DFT results

| crystal | space group | theory | energy at which direct absorption first reaches 1 per micrometre [eV] | calculated absorption onset relative to the band gap [eV] | energy at which direct absorption first reaches 10 per micrometre [eV] | α_direct at λ = 589 nm [per μm] | ideal solar cell efficiency for a 0.5 μm thick absorber with direct absorption only [%] |
|---|---|---|---|---|---|---|---|
| Ca3Br5Cl | Cmmm | r2SCAN+rVV10 shifted to the HSE06 gap | 6.37 | 0.55 | 6.72 | 0.00 | 0.0 |